compound; space group; theory; remark; result
BaSbTe₂F; C2/m; r²SCAN+D3(BJ); -; "unit cell volume 621.1 Å³; number of formula units Z 4; volume per atom 31.06 Å³"
2H-YCuO₂; -; GGA-PBEsol; -; unit cell volume (8 atoms) 120.5 Å³
HgPb₄SSe₄; R3m; r²SCAN; -; unit cell volume (hexagonal axes, Z = 3) 1081 Å³
Sc₂IrRuCo₄C₂; I4/mmm; GGA-PBEsol; -; unit cell volume (Z = 2) 232.4 Å³
Ge₃Si₃C₂; Pmm2; HSE; -; "unit cell volume 126.2 Å³; number of formula units Z 1"
Pt5InP; P4/mmm; SCAN; -; unit cell volume (7 atoms) 107.1 Å³
Na₂MnScTe₄; P2/m; r²SCAN+rVV10; -; unit cell volume (Z = 1) 220.8 Å³
P₃AsS₆; P2₁/m; rev-vdW-DF2; -; "unit cell volume 412.8 Å³; number of atoms in the cell 20"
SrTe₂; C2/c; PET-MAD-S 1.6 (machine-learned potential); -; "unit cell volume 439.7 Å³; number of formula units Z 4"
FeThI5Br; Cc; r²SCAN+U; -; unit cell volume (32 atoms) 1354 Å³
Hf₂Ta₃NbC₆; P3̄m1; GGA-PBEsol; -; "unit cell volume 136.0 Å³; number of atoms in the cell 12; volume per atom 11.34 Å³"
α-MgH2; P42/mnm; PBEsol+D3(BJ)-ATM; -; "unit cell volume 58.50 Å³; number of formula units Z 2"
Ti₃Al; P6₃/mmc; r²SCAN; -; "unit cell volume 132.5 Å³; number of formula units Z 2; volume per atom 16.56 Å³"
Cd3MnSe4; R3m; GGA-PBEsol; not the ground state; unit cell volume (hexagonal axes, Z = 3) 651.4 Å³
Ca₄SeS₃; Pm3̄m; GGA-PBEsol; -; "unit cell volume 185.3 Å³; number of formula units Z 1; volume per atom 23.17 Å³"
wurtzite HgSe; P6₃mc; Stillinger-Weber (force field); -; unit cell volume (4 atoms) 112.6 Å³